Task: estimate the r²SCAN+SOC result for electron transport in WC-type TaN (remark: The undoped crystal's own electrons and holes change the coefficient by 10 μV/K or more up to 10²⁰ per cm³ at 300 K, up to 10²⁰ at 600 K and up to 10²¹ at 900 K, and the second set's often at heavier doping and lower temperature too. Those values, of which some even have their sign reversed, hang on the overlap, and on giving electrons and holes the same relaxation time. r2SCAN can close a real gap. HSE06 gives these bands no gap).
Answer: Seebeck coefficient at 900 K (doping 1e+18 per cm³) 51 μV/K, Seebeck coefficient at 900 K (doping 1e+19 per cm³) 47 μV/K, Seebeck coefficient at 900 K (doping 1e+20 per cm³) 5 μV/K and Seebeck coefficient at 900 K (doping 1e+21 per cm³) -92 μV/K

Task: estimate the r²SCAN+SOC result for holes in ZnWN2 (P63/mmc) (remark: The undoped crystal's own electrons and holes change the coefficient by 10 μV/K or more up to 10¹⁸ per cm³ at 600 K and up to 10¹⁹ at 900 K, and the second set's often at heavier doping and lower temperature too. Those values, of which some even have their sign reversed, hang on the gap, and on giving electrons and holes the same relaxation time. r2SCAN usually makes a gap too narrow. HSE06 gives these bands a gap of 0.95 eV).
Answer: Seebeck coefficient at 900 K (doping 1e+18 per cm³) -80 μV/K, Seebeck coefficient at 900 K (doping 1e+19 per cm³) 153 μV/K, Seebeck coefficient at 900 K (doping 1e+20 per cm³) 198 μV/K and Seebeck coefficient at 900 K (doping 1e+21 per cm³) 61 μV/K

Q: What does HSE06+SOC give for electron transport in Sn2SrO3 (Pcca)?
A: The Seebeck coefficient at 900 K (doping 1e+18 per cm³) is -696 μV/K, the Seebeck coefficient at 900 K (doping 1e+19 per cm³) is -497 μV/K, the Seebeck coefficient at 900 K (doping 1e+20 per cm³) is -300 μV/K and the Seebeck coefficient at 900 K (doping 1e+21 per cm³) is -112 μV/K.

Q: What does HSE06+SOC give for hole transport in Ca2NBr (R-3m) (remark: The holes are so heavy that they may hop rather than move in bands, which the calculation assumes)?
A: The Seebeck coefficient at 900 K (doping 1e+18 per cm³) is 936 μV/K, the Seebeck coefficient at 900 K (doping 1e+19 per cm³) is 738 μV/K, the Seebeck coefficient at 900 K (doping 1e+20 per cm³) is 540 μV/K and the Seebeck coefficient at 900 K (doping 1e+21 per cm³) is 341 μV/K.

Task: estimate the HSE06+SOC result for electron transport in langasite-type Ga2Ba3Ge4O14.
Answer: Seebeck coefficient at 900 K (doping 1e+18 per cm³) -510 μV/K, Seebeck coefficient at 900 K (doping 1e+19 per cm³) -314 μV/K and Seebeck coefficient at 900 K (doping 1e+20 per cm³) -138 μV/K

Task: estimate the HSE06+SOC result for electron transport in NaH2AsO4·H2O (P21/m).
Answer: Seebeck coefficient at 900 K (doping 1e+18 per cm³) -557 μV/K, Seebeck coefficient at 900 K (doping 1e+19 per cm³) -360 μV/K and Seebeck coefficient at 900 K (doping 1e+20 per cm³) -175 μV/K

Q: What does r²SCAN+SOC give for electron transport in LiNH11B3 (Cc)?
A: The Seebeck coefficient at 900 K (doping 1e+18 per cm³) is -734 μV/K, the Seebeck coefficient at 900 K (doping 1e+19 per cm³) is -536 μV/K, the Seebeck coefficient at 900 K (doping 1e+20 per cm³) is -339 μV/K and the Seebeck coefficient at 900 K (doping 1e+21 per cm³) is -148 μV/K.

Q: What does HSE06+SOC give for electrons in Yb4Mg4Fe3H22 (P-43m)?
A: The Seebeck coefficient at 900 K (doping 1e+18 per cm³) is -718 μV/K, the Seebeck coefficient at 900 K (doping 1e+19 per cm³) is -546 μV/K, the Seebeck coefficient at 900 K (doping 1e+20 per cm³) is -351 μV/K and the Seebeck coefficient at 900 K (doping 1e+21 per cm³) is -170 μV/K.